formula  space group  method  result
Mg2Hg4SeS5  #1  PBEsol  unit cell volume (Z = 1) 299.1 Å³
tantala  #65  SevenNet-l3i5 (machine-learned potential)  volume of the unit cell 198.1 Å³; number of formula units Z 2
In3Al2N4Sb  #160  optB88-vdW  cell volume V (hexagonal axes) 511.3 Å³; number of atoms in the cell 30
CaMg2La  Fm-3m  r2SCAN  conventional cell volume 502.8 Å³; number of atoms in the cell 16
SnGeS3  P21/c  r2SCANh  unit cell volume (20 atoms) 536.4 Å³; volume per atom 26.82 Å³
Hg2AsBr  #160  PW91  cell volume V (hexagonal axes, Z = 3) 373.2 Å³
LaTiTaO6  #149  PBE  cell volume V 124.3 Å³; number of formula units Z 1
Co20Ga3B6  #225  r2SCAN  volume of the unit cell (116 atoms) 1130 Å³; volume per atom 9.740 Å³